First-principles data

compound; space group; case; theory; result
Cu2Ca3NaO6; Cm; wavelength: 800, thickness: 10; PBEsol; "CIE 1976 colour parameter b* 9; chroma in the L*a*b* color space 9; flat-surface absorptance averaged over the solar spectrum 70 %; daylight transmittance at a film thickness of 10 nm 81 %; hyperbolic window width ΔE 1.47 eV; reflectance contrast between polarisations at 800 nm 59 points"
ScYP; Pnma; wavelength: 633, thickness: 10; PBEsol; "CIE 1976 colour parameter b* -5; chroma in the L*a*b* color space 5; flat-surface absorptance averaged over the solar spectrum 53 %; daylight transmittance at a film thickness of 10 nm 38 %; hyperbolic window width ΔE 0.00 eV; reflectance contrast between polarisations at 633 nm 2 points"
Pt2Mg2LiGe2; P-4m2; wavelength: 633, thickness: 10; PBEsol; "CIE 1976 colour parameter b* 22; chroma in the L*a*b* color space 39; flat-surface absorptance averaged over the solar spectrum 32 %; daylight transmittance at a film thickness of 10 nm 71 %; hyperbolic window width ΔE 0.00 eV; reflectance contrast between polarisations at 633 nm 2 points"
Ba5Na21B24; P4/mmm; wavelength: 800, thickness: 10; r2SCAN; "CIE 1976 colour parameter b* 36; chroma in the L*a*b* color space 40; flat-surface absorptance averaged over the solar spectrum 32 %; daylight transmittance at a film thickness of 10 nm 84 %; hyperbolic window width ΔE 0.00 eV; reflectance contrast between polarisations at 800 nm 4 points"
RaAu; Cmcm; wavelength: 633, thickness: 10; PBEsol; "CIE 1976 colour parameter b* 8; chroma in the L*a*b* color space 9; flat-surface absorptance averaged over the solar spectrum 47 %; daylight transmittance at a film thickness of 10 nm 41 %; hyperbolic window width ΔE 0.00 eV; reflectance contrast between polarisations at 633 nm 8 points"
Y4CI5; C2/m; wavelength: 633, thickness: 10; r2SCAN+rVV10; "CIE 1976 colour parameter b* 10; chroma in the L*a*b* color space 11; flat-surface absorptance averaged over the solar spectrum 73 %; daylight transmittance at a film thickness of 10 nm 66 %; hyperbolic window width ΔE 0.48 eV; reflectance contrast between polarisations at 633 nm 12 points"
ordered Mg1.5Hg1.5Ag6Ga; R32; wavelength: 633, thickness: 10; PBEsol; "CIE 1976 colour parameter b* 2; chroma in the L*a*b* color space 2; flat-surface absorptance averaged over the solar spectrum 21 %; daylight transmittance at a film thickness of 10 nm 22 %; hyperbolic window width ΔE 0.00 eV; reflectance contrast between polarisations at 633 nm 7 points"
W2TaTe6; Cm; wavelength: 633, thickness: 10; r2SCAN; "CIE 1976 colour parameter b* 3; chroma in the L*a*b* color space 5; flat-surface absorptance averaged over the solar spectrum 62 %; daylight transmittance at a film thickness of 10 nm 28 %; hyperbolic window width ΔE 0.27 eV; reflectance contrast between polarisations at 633 nm 5 points"
InLiI; P-1; wavelength: 570, thickness: 10; r2SCAN+rVV10; "CIE 1976 colour parameter b* 1; chroma in the L*a*b* color space 3; flat-surface absorptance averaged over the solar spectrum 40 %; daylight transmittance at a film thickness of 10 nm 67 %; hyperbolic window width ΔE 2.91 eV; reflectance contrast between polarisations at 570 nm 42 points"
MoScC2; Pmmn; wavelength: 633, thickness: 10; r2SCAN; "CIE 1976 colour parameter b* -1; chroma in the L*a*b* color space 2; flat-surface absorptance averaged over the solar spectrum 54 %; daylight transmittance at a film thickness of 10 nm 30 %; hyperbolic window width ΔE 0.00 eV; reflectance contrast between polarisations at 633 nm 5 points"
TiReTc; P-3m1; wavelength: 633, thickness: 10; PBEsol; "CIE 1976 colour parameter b* 1; chroma in the L*a*b* color space 1; flat-surface absorptance averaged over the solar spectrum 35 %; daylight transmittance at a film thickness of 10 nm 11 %; hyperbolic window width ΔE 0.00 eV; reflectance contrast between polarisations at 633 nm 4 points"